Q: What does LAK give for filled skutterudite LaRu4Sb12?
A: The compression modulus is 89 GPa.
Experiment gives it a bulk modulus of 98 GPa (filled skutterudite).

Task: estimate the GGA-PBEsol result for intermetallic RuPt3 (Pm-3m).
Answer: mean density of states in a window of roughly ±0.4 eV centred on EF 1.419 states/eV per atom, Voigt–Reuss–Hill shear modulus 121.6 GPa, Young's modulus E in the Hill approximation 321.7 GPa, maximum zone-centre vibrational frequency of the computational cell 200.8 cm^-1, alloy formation energy referenced to the Fm-3m phases of platinum and ruthenium 34.55 meV atom⁻¹ and Poisson's ratio (Voigt–Reuss–Hill average) 0.323